## Ti2CBr2 (P-3m1)
r2SCAN+D4 results
volume of the conventional unit cell: 86.65 Å³
number of atoms in the cell: 5

## tetragonal Ga2Fe3Mn3 (#115)
r2SCAN meta-GGA results
volume of the conventional unit cell (Z = 1): 104.5 Å³

## tetragonal Pt2MgY (#123)
r2SCAN meta-GGA results
volume of the conventional unit cell: 74.00 Å³
number of formula units Z: 1

## MgZnTe2 (R3m)
DFT (PBEsol) results
volume of the conventional unit cell (hexagonal axes, 12 atoms): 367.3 Å³
volume per atom: 30.60 Å³

## hexagonal CoGe2Al6 (#189)
DFT (PBEsol) results
volume of the conventional unit cell (Z = 1): 141.2 Å³

## orthorhombic BiInBa (#62)
r2SCAN+rVV10 results
volume of the conventional unit cell (Z = 4): 431.3 Å³

## gamma-tin nitride
DFT (PBEsol) results
volume of the conventional unit cell (56 atoms): 739.2 Å³

## CaLa3Se4 (Pm-3m)
r2SCAN+rVV10 results
volume of the conventional unit cell (Z = 1): 221.4 Å³

## trigonal SnSi2 (#156)
GFN1-xTB (tight binding) results
volume of the conventional unit cell (Z = 2): 151.2 Å³
volume per atom: 25.20 Å³

## tetragonal InBiO2Se (#107)
SevenNet-0 (machine-learned potential) results
volume of the conventional unit cell: 175.8 Å³
number of atoms in the cell: 10
volume per atom: 17.58 Å³

## orthorhombic VNbO5 (#31)
DFT (PBE) results
volume of the conventional unit cell (Z = 2): 189.8 Å³

## hexagonal BeNaN (#194)
r2SCAN meta-GGA results
volume of the conventional unit cell: 60.06 Å³
number of atoms in the cell: 6
volume per atom: 10.01 Å³